Formula, Space group, Case, Functional, Néel temperature by the fit to orders [K]
Sr₃Fe₂O₅, Immm, transition: Néel, "r2SCAN+U fit to orders, Monte Carlo", 200